Computed values

SevenNet-0 (machine-learned potential) gives Rb2LiHgF6 (Fm-3m) a unit cell volume of 650.4 Å³, a number of atoms in the cell of 40 and a volume per atom of 16.26 Å³. DFT-PBEsol predicts that LiLu2Ir (Fm-3m) has a volume of the unit cell (Z = 4) of 301.9 Å³. DFT (LDA) predicts that In3GaAs4 (Pm) has a conventional cell volume of 209.8 Å³ and a number of formula units Z of 1. DFT-r2SCAN predicts that AlVO3 (R-3) has a unit cell volume (hexagonal axes, Z = 6) of 278.1 Å³.